1. orthorhombic ZrSSe [Pmn2$_1$, orthorhombic], 2D slab, 1 layer: r2SCAN+D3(BJ)-ATM cleaving energy 0.25 J m-2
2. monoclinic Y$_2$OBr$_2$ [C2/m, monoclinic], 2D slab, 1 layer: rVV10 cleaving energy 0.28 J m-2
3. monoclinic ZrHfS$_2$Te$_2$ [P2/m, monoclinic], 2D slab, 2 layers: rVV10 cleaving energy 0.41 J m-2
4. monoclinic Ag$_2$BrCl$_3$ [Pm, monoclinic], 2D slab, 5 layers: rVV10 cleaving energy 0.36 J m-2
5. rhombohedral copper peroxide [R$\bar{3}$m, rhombohedral], 2D slab, 2 layers: r2SCAN+D3(BJ) cleaving energy 0.62 J m-2
6. ZrBrCl [P21/m], sheet, 2 layers: HSE06+D3 cleaving energy 0.21 J m-2
7. CoC4N2H8O4 [C2/m], sheet, 1 layer: r2SCAN+rVV10 cleaving energy 0.49 J m-2
8. trigonal NiMn$_2$O$_8$ [P$\bar{3}$, trigonal], 2D slab, 1 layer: rVV10 cleaving energy 0.32 J m-2
9. monoclinic MoZrTi$_2$Te$_8$ [P2/m, monoclinic], 2D slab, 1 layer: rVV10 (remark: not the ground state) cleaving energy 0.47 J m-2
10. rhombohedral Li$_2$SeI$_6$ [R$\bar{3}$, rhombohedral], 2D slab, 3 layers: HSE06+D3 cleaving energy 0.15 J m-2
11. trigonal Mo$_2$WO$_8$ [P$\bar{3}$m1, trigonal], 2D slab, 2 layers: r2SCAN+rVV10 cleaving energy 0.59 J m-2
12. rhombohedral nickel(II) telluride [R3m, rhombohedral], 2D slab, 2 layers: r2SCAN+D3(BJ) cleaving energy 0.64 J m-2
13. orthorhombic YTeBr [Pmmn, orthorhombic], 2D slab, 1 layer: MACE-MPA-0+D3(BJ) (machine-learned potential) cleaving energy 0.19 J m-2
14. monoclinic Hf$_2$STe$_3$ [C2/m, monoclinic], 2D slab, 2 layers: r2SCAN+D3(BJ) cleaving energy 0.28 J m-2
15. hexagonal Co$_2$AsTe$_2$ [P6$_3$/mmc, hexagonal], 2D slab, 2 layers: r2SCAN+rVV10 (remark: doubtful) cleaving energy 0.41 J m-2
16. triclinic ScSe$_2$ [P$\bar{1}$, triclinic], 2D slab, 2 layers: HSE06+D3 cleaving energy 0.29 J m-2
17. Hf3Zr2S5Se5 [Cm], sheet, 1 layer: r2SCAN+D3(BJ) cleaving energy 0.33 J m-2
18. monoclinic Mo$_3$W$_2$S$_6$Se$_4$ [Cm, monoclinic], 2D slab, 1 layer: rVV10 cleaving energy 0.46 J m-2
19. monoclinic SnTi$_2$NbS$_8$ [C2, monoclinic], 2D slab, 1 layer: rVV10 cleaving energy 0.40 J m-2
20. monoclinic Bi$_2$Sb$_2$S$_3$Te$_3$ [P2/m, monoclinic], 2D slab, 2 layers: PET-MAD-S 1.6+D3(BJ) (machine-learned potential) cleaving energy 0.31 J m-2
21. monoclinic TiHf$_2$Se$_4$Te$_2$ [Cm, monoclinic], 2D slab, 1 layer: rVV10 cleaving energy 0.39 J m-2
22. triclinic Be$_2$H$_3$BO$_5$ [P1, triclinic], 2D slab, 3 layers: rVV10 cleaving energy 2.96 J m-2